Simulation summary

With r2SCAN, we obtain for orthorhombic La8MgGa2 (Immm) a Ga quadrupolar coupling magnitude of 12.5 MHz and a max. NQR freq. (Ga) of 6.45 MHz.
With r2SCAN, we obtain for hexagonal ordered Ba0.5Sr0.5Pt4B (P6/mmm) a Sr quadrupolar coupling magnitude of 62.8 MHz, a max. NQR freq. (Sr) of 10.5 MHz and an EFG asymmetry (B) of 0.00.
With r2SCAN, we obtain for CuCrTiS4 (P2/m) a Ti quadrupolar coupling magnitude of 8.39 MHz and a max. NQR freq. (Ti) of 1.74 MHz.
With r2SCAN, we obtain for HfRuPtCu (Pmmm) a Ru quadrupolar coupling magnitude of 79.1 MHz, a max. NQR freq. (Ru) of 22.4 MHz, an electric field gradient (EFG) Vzz at copper nuclei of -1.79 ×10²¹ V/m², an EFG asymmetry (Cu) of 0.61, a Cu quadrupolar coupling magnitude of 9.53 MHz and a max. NQR freq. (Cu) of 5.05 MHz.
With r2SCAN+U, we obtain for trigonal ScInMo2O8 (P-3m1) an In quadrupolar coupling magnitude of 89.0 MHz, a max. NQR freq. (In) of 14.8 MHz, an electric field gradient (EFG) Vzz at molybdenum nuclei of 1.68 ×10²¹ V/m², an EFG asymmetry (Mo) of 0.00, a Mo quadrupolar coupling magnitude of 0.892 MHz and a max. NQR freq. (Mo) of 0.268 MHz.
Calculations on triclinic CuC5N2H5I (P-1) with r2SCAN+rVV10 yield an I quadrupolar coupling magnitude of 447 MHz and a max. NQR freq. (I) of 130 MHz.
Calculations on V2CrPt8 (C2/m) with r2SCAN yield a Cr quadrupolar coupling magnitude of 2.36 MHz and a max. NQR freq. (Cr) of 1.31 MHz.
With r2SCAN, we obtain for orthorhombic SrPtIn (Pnma) an In quadrupolar coupling magnitude of 137 MHz and a max. NQR freq. (In) of 22.8 MHz.
With r2SCAN, we obtain for monoclinic RbGd(SeO4)2 (C2/m) a Gd quadrupolar coupling magnitude of 202 MHz, a max. NQR freq. (Gd) of 103 MHz, an electric field gradient (EFG) Vzz at selenium nuclei of -5.92 ×10²¹ V/m² and an EFG asymmetry (Se) of 0.21.
Calculations on monoclinic K2Ni2TeO6 (C2/m) with r2SCAN+U yield a Ni quadrupolar coupling magnitude of 3.62 MHz, a max. NQR freq. (Ni) of 1.84 MHz, an electric field gradient (EFG) Vzz at tellurium nuclei of 3.92 ×10²¹ V/m² and an EFG asymmetry (Te) of 0.02.
With r2SCAN+U, we obtain for orthorhombic CuGaF5 (Immm) a Ga quadrupolar coupling magnitude of 11.2 MHz and a max. NQR freq. (Ga) of 6.06 MHz.
Calculations on LaPdSi3 (I4mm) with r2SCAN yield a Pd quadrupolar coupling magnitude of 15.7 MHz and a max. NQR freq. (Pd) of 4.71 MHz.
Calculations on NbNiRuIr (Pmmm) with r2SCAN yield a Ni quadrupolar coupling magnitude of 4.05 MHz, a max. NQR freq. (Ni) of 2.05 MHz, an electric field gradient (EFG) Vzz at ruthenium nuclei of 5.95 ×10²¹ V/m², a Ru quadrupolar coupling magnitude of 66.2 MHz and a max. NQR freq. (Ru) of 19.1 MHz.
Calculations on CaMgIn (P4/nmm) with r2SCAN yield a Mg quadrupolar coupling magnitude of 2.70 MHz, a max. NQR freq. (Mg) of 0.809 MHz, an electric field gradient (EFG) Vzz at indium nuclei of -5.95 ×10²¹ V/m², an EFG asymmetry (In) of 0.00, an In quadrupolar coupling magnitude of 111 MHz and a max. NQR freq. (In) of 18.5 MHz.
Calculations on hexagonal Mg3Ir3Zn2B (P-62m) with r2SCAN yield a Zn quadrupolar coupling magnitude of 36.4 MHz, a max. NQR freq. (Zn) of 10.9 MHz, an EFG asymmetry (B) of 0.00, a B quadrupolar coupling magnitude of 0.201 MHz and a max. NQR freq. (B) of 0.101 MHz.
With r2SCAN, we obtain for orthorhombic CaCu2ZnAl (Imm2) a Zn quadrupolar coupling magnitude of 9.61 MHz, a max. NQR freq. (Zn) of 2.73 MHz, an electric field gradient (EFG) Vzz at aluminum nuclei of -0.92 ×10²¹ V/m², an EFG asymmetry (Al) of 0.46, an Al quadrupolar coupling magnitude of 3.26 MHz and a max. NQR freq. (Al) of 0.943 MHz.